Simulation summary

We ran HSE06 on BaAg2SiSe4 [I-42m, no. 121] and found that its unit cell volume is 423.0 Å³ and its number of atoms in the cell is 16. When VTaMoIr intermetallic [F-43m, no. 216] is calculated with MS-B86bl, the unit cell volume (16 atoms) is 241.0 Å³ and the volume per atom is 15.06 Å³. When lithium thallium cadmium selenide (LiTlCdSe3) [Cm, no. 8] is calculated with r²SCAN+rVV10, the unit cell volume is 327.6 Å³ and the number of formula units Z is 2. When Zr6RuGa2 intermetallic [P-62m, no. 189] is calculated with LDA, the unit cell volume (Z = 1) is 172.4 Å³. When Hf2ZrCN2 [P-3m1] is calculated with SevenNet-l3i5 (machine-learned potential), the unit cell volume is 72.86 Å³ and the number of atoms in the cell is 6. We ran PBEsol on tin tungsten sulfide (SnWS4) [P-4m2, no. 115] and found that its unit cell volume is 482.1 Å³, its number of atoms in the cell is 24 and its volume per atom is 20.09 Å³. We ran PBEsol on Zr4Fe4AlGa [C2/m] and found that its unit cell volume is 312.9 Å³ and its number of atoms in the cell is 20. We ran r²SCAN+rVV10 on Cd4Te3Se [Pmm2, no. 25] and found that its unit cell volume is 263.8 Å³, its number of formula units Z is 1 and its volume per atom is 32.98 Å³. When lithium mercury iodide (Li2HgI4) [P-42m, no. 111] is calculated with LDA, the unit cell volume is 232.3 Å³ and the number of formula units Z is 1. When thallium uranium tungsten oxide (Tl2U3WO12) [P-1, no. 2] is calculated with r²SCAN+U, the unit cell volume (18 atoms) is 338.4 Å³. We ran r²SCAN on BaAu5Zn intermetallic [I-4m2, no. 119] and found that its unit cell volume is 288.0 Å³ and its number of formula units Z is 2. When Nb5W intermetallic [Cmmm, no. 65] is calculated with r²SCAN, the unit cell volume is 211.3 Å³ and the number of atoms in the cell is 12. We ran r²SCAN on lanthanum beryllium oxide (La2BeO4) [P21/m, no. 11] and found that its unit cell volume is 191.7 Å³ and its number of atoms in the cell is 14. When Ag2CdGeTe4 [I-42m, no. 121] is calculated with LDA, the unit cell volume (Z = 2) is 483.9 Å³ and the volume per atom is 30.24 Å³. When cadmium mercury oxide (CdHgO2) [R-3m, no. 166] is calculated with LDA, the unit cell volume (hexagonal axes, 12 atoms) is 186.1 Å³. We ran HSE12s on HfPdNiAl [P63mc] and found that its unit cell volume (Z = 2) is 124.2 Å³. When BaBe2Si2O7 [Pmn21, no. 31] is calculated with r²SCAN0, the unit cell volume is 263.8 Å³ and the number of formula units Z is 2. We ran vdW-DF3-opt2 on LaCoAl4 [Cmcm] and found that its unit cell volume (Z = 4) is 440.0 Å³. When AlB3As4 [P-43m, no. 215] is calculated with PBEsol, the unit cell volume is 127.0 Å³, the number of formula units Z is 1 and the volume per atom is 15.87 Å³. When ThSi2-type ErSi2 is calculated with HISS (remark: doubtful: it relaxed to a cell whose proportions differ from the given one's by over 8%), the unit cell volume (Z = 4) is 234.9 Å³. We ran PBEsol on Cd6S4TeSe [R3, no. 146] and found that its unit cell volume (hexagonal axes) is 955.5 Å³ and its number of formula units Z is 3. When BaB2Se6 [Cmce] is calculated with r²SCAN, the unit cell volume (Z = 4) is 924.5 Å³. When nickel copper sulfide (NiCu4S5) [I-4, no. 82] is calculated with BEEF-vdW, the unit cell volume (Z = 2) is 357.7 Å³ and the volume per atom is 17.89 Å³. We ran MACE-MPA-0 (machine-learned potential) on indium gallium nitride (InGaN2) [Cm, no. 8] and found that its unit cell volume is 220.2 Å³ and its number of atoms in the cell is 16. When niobium nickel silicide (NbNiSi2) [P4/nmm, no. 129] is calculated with PBEsol, the unit cell volume is 108.5 Å³ and the number of formula units Z is 2. When Ti3Hf intermetallic [P63/mmc, no. 194] is calculated with MACE-MPA-0 (machine-learned potential), the unit cell volume is 147.2 Å³ and the number of formula units Z is 2. We ran CHGNet 0.3.0 (machine-learned potential) on AgPbSeF [P4/nmm, no. 129] and found that its unit cell volume is 167.9 Å³, its number of atoms in the cell is 8 and its volume per atom is 20.99 Å³. We ran PBEsol+D3(BJ) on magnesium mercury zinc telluride (Mg2HgZn2Te5) [R3m, no. 160] and found that its unit cell volume (hexagonal axes) is 907.7 Å³ and its number of atoms in the cell is 30. We ran PBEsol on barium calcium tungsten oxide (BaCaW2O8) [I-4, no. 82] and found that its unit cell volume is 351.8 Å³ and its number of formula units Z is 2. We ran r²SCAN on Pt4Sn3Sb2Se3 [R3, no. 146] and found that its unit cell volume (hexagonal axes, Z = 3) is 775.8 Å³. We ran revPBE+D3 on uvarovite (Ca3Cr2Si3O12) and found that its unit cell volume is 1739 Å³ and its number of formula units Z is 8. When barium zinc bromide (BaZnBr4) [Pnna, no. 52] is calculated with r²SCAN+rVV10, the unit cell volume (24 atoms) is 778.3 Å³.